CuFeAlO4 (P21) by r²SCAN+U => occupation n_2p per O atom 5.2, centre of gravity of the occupied O 2p states with respect to the top of the valence band -3.37 eV
Ti3AgZn4 (Pmmm) by r2SCAN => occupation n_3d per Ti atom 3.2, occupied Ti 3d band center relative to the Fermi level -1.49 eV, occupation n_4d per Ag atom 9.8, occupied Ag 4d band center relative to the Fermi level -5.26 eV, occupation n_3d per Zn atom 9.9, occupied Zn 3d band center relative to the Fermi level -7.46 eV
Ni2SbTe (Pbcm) by r2SCAN => occupation n_3d per Ni atom 8.9, occupied Ni 3d band center relative to the Fermi level -2.14 eV, occupation n_5s per Sb atom 1.7, occupied Sb 5s band center relative to the Fermi level -9.93 eV, occupation n_5p per Sb atom 3.4, occupied Sb 5p band center relative to the Fermi level -4.03 eV
C$_{24}$H$_{26}$Cl$_2$N$_4$O$_{12}$ (P2/c) by r²SCAN+rVV10 => occupation n_2p per N atom 3.5, centre of gravity of the occupied N 2p states with respect to the top of the valence band -6.58 eV, occupation n_3p per Cl atom 5.7, centre of gravity of the occupied Cl 3p states with respect to the top of the valence band -0.15 eV
Ac$_4$CoBr$_5$ (Immm) by r²SCAN+rVV10 => occupation n_4p per Br atom 5.3, occupied Br 4p band center relative to the Fermi level -5.29 eV
Gd$_2$MgRhO$_6$ (P2$_1$/c) by r2SCAN => occupation n_2p per O atom 5.0, occupied O 2p band center relative to the Fermi level -3.26 eV
BaCo(CO$_3$)F$_2$ (P6$_3$) by r²SCAN+U => occupation n_5p per Ba atom 6.0, centre of gravity of the occupied Ba 5p states with respect to the top of the valence band -10.69 eV, occupation n_3d per Co atom 7.2, centre of gravity of the occupied Co 3d states with respect to the top of the valence band -2.29 eV, occupation n_2p per C atom 1.4, centre of gravity of the occupied C 2p states with respect to the top of the valence band -6.60 eV
Ba$_3$MgPt$_2$O$_9$ (P6$_3$/mmc) by r2SCAN => occupation n_5p per Ba atom 5.9, occupied Ba 5p band center relative to the Fermi level -11.24 eV, occupation n_5d per Pt atom 7.4, occupied Pt 5d band center relative to the Fermi level -4.70 eV, occupation n_2p per O atom 5.1, occupied O 2p band center relative to the Fermi level -2.93 eV